Computed values

DFT-r2SCAN run on rhombohedral Mg2Rh3Ge2 in #160 finished: incompressibility = 139 GPa
MACE-MPA-0 (machine-learned potential) run on orthorhombic Y2Mn3RuSi4 in #21 finished: incompressibility = 114 GPa
DFT-PBEsol run on HfTiNbAu in P4mm finished: incompressibility = 151 GPa
DFT-r2SCAN run on monoclinic CuScSnSe3 in #11 finished: incompressibility = 43 GPa
DFT-r2SCAN run on Na2Cd3SnO6 in Fddd finished: incompressibility = 116 GPa
DFT-r2SCAN run on Mn3PtN antiperovskite finished: incompressibility = 140 GPa
DFT-PBEsol run on tetragonal IrRhNi4Al6 in #107 finished: incompressibility = 189 GPa
r2SCAN+rVV10 run on triclinic C11H8IN3O in #2 finished: incompressibility = 14 GPa
DFT-r2SCAN run on Sr2Ni5Cu12 in R-3m finished: incompressibility = 114 GPa
DFT-r2SCAN run on tetragonal BaIr2GaSn in #129 finished: incompressibility = 108 GPa
DFT-r2SCAN run on orthorhombic Mg5Pd2In4 in #55 finished: incompressibility = 62 GPa
DFT-r2SCAN run on tetragonal Zr3Co2Rh in #123 finished: incompressibility = 148 GPa
DFT-r2SCAN run on Cu5GeP in P4/mmm finished: incompressibility = 137 GPa
DFT-r2SCAN run on KIn2O3 in I4/mmm finished: incompressibility = 77 GPa
DFT-r2SCAN run on cubic ZrP in #225 finished: incompressibility = 142 GPa
SevenNet-l3i5 (machine-learned potential) run on rhombohedral BaPtF6 in #166 finished: incompressibility = 45 GPa